r2SCAN+rVV10 gives tetragonal As$_{4}$Ba$_{4}$Sn (P4$_{2}$/nmc) a shear modulus of 19.3 GPa, a Young's modulus of 49.7 GPa, a Poisson ratio of 0.29, a density of 5.10 g/cm³, a hydrostatic bulk modulus of 39.6 GPa and a universal anisotropy index of 0.35.
DFT (r2SCAN) predicts that BaPbO3 (Imma) has a shear modulus of 41.4 GPa, a Young's modulus of 111 GPa, a Poisson ratio of 0.34, a density of 8.26 g/cm³, a hydrostatic bulk modulus of 118 GPa and a universal anisotropy index of 1.2. Experiment gives BaPbO3 (perovskite, Pm-3m) a density of 8.3 g/cm³.
DFT (r2SCAN) gives triclinic B$_{3}$Ba$_{2}$O$_{9}$ScZn (P$\bar{1}$) a shear modulus of 40.5 GPa, a Young's modulus of 104 GPa, a Poisson ratio of 0.29, a density of 4.49 g/cm³, a hydrostatic bulk modulus of 75.6 GPa and a universal anisotropy index of 1.3.
DFT (r2SCAN) predicts that tetragonal As$_{2}$CaRhRu (I$\bar{4}$m2) has a shear modulus of 32.3 GPa, a Young's modulus of 85.3 GPa, a Poisson ratio of 0.32, a density of 7.06 g/cm³, a hydrostatic bulk modulus of 61.1 GPa and a universal anisotropy index of 4.7.
r2SCAN+rVV10 gives triclinic C$_{8}$H$_{18}$BBr$_{2}$NO$_{2}$ (P$\bar{1}$) a shear modulus of 5.2 GPa, a Young's modulus of 13.3 GPa, a Poisson ratio of 0.27, a density of 1.79 g/cm³, a hydrostatic bulk modulus of 9.4 GPa and a universal anisotropy index of 1.4.
r2SCAN+rVV10 gives monoclinic NiPS$_{3}$ (nickel thiophosphate) (C2/m) a shear modulus of 25.7 GPa, a Young's modulus of 63.7 GPa, a Poisson ratio of 0.24, a density of 3.33 g/cm³, a hydrostatic bulk modulus of 30.0 GPa and a universal anisotropy index of 6.3.
DFT (r2SCAN) gives monoclinic As$_{2}$Cu (P2$_{1}$/c) a shear modulus of 40.9 GPa, a Young's modulus of 104 GPa, a Poisson ratio of 0.27, a density of 6.08 g/cm³, a hydrostatic bulk modulus of 75.8 GPa and a universal anisotropy index of 0.50. Experiment gives As2Cu (P21/c) a density of 5.97 g/cm³ (paxite, calculated from X-ray cell).
r2SCAN+rVV10 gives trigonal GeHgSe (P3m1) a shear modulus of 6.5 GPa, a Young's modulus of 17.8 GPa, a Poisson ratio of 0.37, a density of 7.14 g/cm³, a hydrostatic bulk modulus of 20.2 GPa and a universal anisotropy index of 12.
r2SCAN+rVV10 predicts that tetragonal AuKSe$_{2}$ (P4/mbm) has a shear modulus of 14 GPa and a Young's modulus of 36 GPa.
r2SCAN+U gives rhombohedral Ca$_{3}$MnO$_{6}$Zn (R$\bar{3}$c) a shear modulus of 75.3 GPa, a Young's modulus of 191 GPa, a Poisson ratio of 0.27, a density of 4.40 g/cm³, a hydrostatic bulk modulus of 135 GPa and a universal anisotropy index of 0.26.
DFT (r2SCAN) predicts that orthorhombic Ba$_{2}$F$_{5}$ (Ibam) has a shear modulus of 27.0 GPa, a Young's modulus of 70.7 GPa, a Poisson ratio of 0.31, a density of 5.18 g/cm³, a hydrostatic bulk modulus of 60.8 GPa and a universal anisotropy index of 0.08.
r2SCAN+rVV10 predicts that monoclinic C$_{4}$H$_{10}$CuN$_{12}$ (P2$_{1}$/c) has a shear modulus of 11.9 GPa, a Young's modulus of 31.0 GPa, a Poisson ratio of 0.30, a density of 2.10 g/cm³, a hydrostatic bulk modulus of 24.2 GPa and a universal anisotropy index of 1.2.
DFT (r2SCAN) predicts that norbergite (F$_{2}$Mg$_{3}$O$_{4}$Si) has a shear modulus of 73 GPa and a Young's modulus of 183 GPa.
r2SCAN+U gives Zn4Cr3W(P2O7)4 (P1) a shear modulus of 44 GPa and a Young's modulus of 116 GPa.
DFT (r2SCAN) predicts that tetragonal Ag$_{2}$CuPS$_{4}$ (I$\bar{4}$) has a shear modulus of 14 GPa and a Young's modulus of 38 GPa.
DFT (r2SCAN) predicts that TmNi4Cd (F-43m) has a shear modulus of 71.1 GPa, a Young's modulus of 185 GPa, a Poisson ratio of 0.30, a density of 10.4 g/cm³, a hydrostatic bulk modulus of 152 GPa and a universal anisotropy index of 0.10.